Within r2SCAN, the (100) facet of orthorhombic tungsten digermanide (WGe2) (Pnma) (9.5 Å thick layer) is found to have a mean nearest-neighbour (NN) spacing of 2.584 Å, a slab thickness d between the centres of the outermost atoms of 8.501 Å and a minimum nearest-neighbour distance of 2.552 Å.

Within r2SCAN, zinc blende Si0.5Ge0.5 (+1% strain along [110], no Poisson relaxation) is found to have a mean nearest-neighbour (NN) spacing of 2.404 Å, a smallest first-neighbour distance of silicon of 2.404 Å and a longest Si bond length in the first coordination shell of 2.413 Å.

Within PBEsol, the orthorhombic RuNi4 (010) surface (Immm) (5.3 Å thick layer) is found to have a mean nearest-neighbour (NN) spacing of 2.439 Å, a slab thickness d between the centres of the outermost atoms of 3.575 Å and a minimum nearest-neighbour distance of 2.430 Å.

Y2C3N6 (C2/m) (+2% uniaxial strain along [010], other dimensions held) was studied in HSE06, where its mean nearest-neighbour (NN) spacing equals 1.423 Å, its smallest first-neighbour distance of yttrium equals 2.341 Å and its longest Y bond length in the first coordination shell equals 2.506 Å.

Within r2SCAN, trigonal Sr2CaO3 (P-3m1) (biaxially strained by +1% in the (0001) plane, cell otherwise fixed) is found to have a mean nearest-neighbour (NN) spacing of 2.528 Å, a smallest first-neighbour distance of calcium of 2.483 Å and a longest Ca bond length in the first coordination shell of 2.483 Å.

rhombohedral Sr2PdCu (R3m) (biaxially strained by -3% in the (11-20) plane, cell otherwise fixed) was studied in r2SCAN, where its mean nearest-neighbour (NN) spacing equals 2.800 Å, its smallest first-neighbour distance of palladium equals 2.475 Å and its longest Pd bond length in the first coordination shell equals 2.493 Å.

Mn3B7O13Br (F-43c) (spins up-up-down) was studied in PBEsol, where its mean nearest-neighbour (NN) spacing equals 1.599 Å.

monoclinic SrAuBiSe3 (P21/m) (in the BaAuBiSe3 lattice) was studied in PBEsol, where its mean nearest-neighbour (NN) spacing equals 2.827 Å and its average nearest-neighbor distance at the 10-coordinate Sr site equals 3.441 Å.

A 2D form of trigonal HfSTe (P3m1) (2L) was studied in r²SCAN+D3(BJ), where its mean nearest-neighbour (NN) spacing equals 2.656 Å, its thickness excluding van der Waals radii equals 9.353 Å and its average spacing between adjacent layers equals 6.003 Å.

tetragonal W3Ru4Ti (I4/mmm) (in the Nb3Ru4Ti lattice) was studied in r2SCAN, where its mean nearest-neighbour (NN) spacing equals 2.670 Å and its average distance from the W site to the atoms in its nearest-neighbour shell equals 2.884 Å.

tetragonal Cs5AuO2Se (P4/mmm) (in the Cs5AuO2Te lattice) was studied in HSE06, where its mean nearest-neighbour (NN) spacing equals 2.775 Å and its average nearest-neighbor distance at the 12-coordinate Se site equals 4.034 Å.

orthorhombic Pb2ZnS2Se (Cmc21) (biaxially strained by -1.5% in the (001) plane, cell otherwise fixed) was studied in r2SCAN, where its mean nearest-neighbour (NN) spacing equals 2.458 Å, its smallest first-neighbour distance of lead equals 2.657 Å and its longest Pb bond length in the first coordination shell equals 3.524 Å.

Within PBEsol, a thin (010)-oriented layer of Sr2CuGe2 (≈9-Å-thick layer with the outermost Sr substituted by Ba, indices in the ordered crystal's lattice basis) is found to have a mean nearest-neighbour (NN) spacing of 2.676 Å, a thickness excluding van der Waals radii of 7.537 Å and a nearest-neighbour separation between a substitutional atom and the host film of 3.231 Å.

Within r2SCAN, the (010) surface of Ta3Pd (Cmmm) (11.0 Å film) is found to have a mean nearest-neighbour (NN) spacing of 2.769 Å, a slab thickness d between the centres of the outermost atoms of 8.925 Å and a minimum nearest-neighbour distance of 2.744 Å.

Within r²SCAN+rVV10, Ti2ReS3Se3 (Cm) (on the lattice of Hf2ReS3Se3) is found to have a mean nearest-neighbour (NN) spacing of 2.484 Å and an average nearest-neighbor distance at the 6-coordinate Ti site of 2.517 Å.